Computed values

crystal & space group & case & theory & remark & formation energy from the elements [eV per atom] \\
\hline
Cd$_{4}$ZnSe$_{2}$Te$_{3}$ & Imm2 & - & BEEF-vdW & - & -0.51 \\
BiTe$_{2}$ & P-1 & treated as non-magnetic & r2SCAN+rVV10 & - & -0.19 \\
Pd6SeS & C2/m & 2 + 2 superlattice & PET-MAD-S 1.6 (machine-learned potential) & - & -0.23 \\
monoclinic Cl1 Ge1 La1 O3 & C2/m & - & DFT (r2SCAN) & - & -2.60 \\
TiRhCuSn & F-43m & - & DFT (LDA) & - & -0.48 \\
Ag$_{2}$BiGeS$_{4}$ & Pmn2$_{1}$ & - & r2SCAN+rVV10 & - & -0.21 \\
Sr3O(OH)4 & P-3m1 & - & r2SCAN+rVV10 & - & -2.14 \\
V$_{6}$Cr$_{5}$Al & Immm & - & hybrid DFT (HSE06) & doubtful: it includes the strain energy of another functional's geometry & 0.27 \\
Cd$_{2}$Pb$_{2}$ZnSe$_{5}$ & R3m & - & revTPSS & doubtful: it includes the strain energy of another functional's geometry & -0.44 \\
GaAl$_{3}$B$_{2}$N$_{6}$ & P3m1 & - & PET-OMat-S (machine-learned potential) & - & -0.93 \\
Ba2RhPd3As4 & P-4m2 & - & DFT (r2SCAN) & - & -0.81 \\
NaLiCd2F6 & R3 & - & DFT (r2SCAN) & - & -2.68 \\
CoCd$_{2}$ & Fddd & - & PET-OMat-S (machine-learned potential) & - & 0.17 \\
ZnSnF$_{6}$ & P312 & - & RPA@r2SCAN & - & -2.61 \\
PbGe$_{2}$ & P-3m1 & - & PET-MAD-S 1.6 (machine-learned potential) & - & 0.18 \\
Al2S2Te & I41md & - & DFT (r2SCAN) & - & -1.04 \\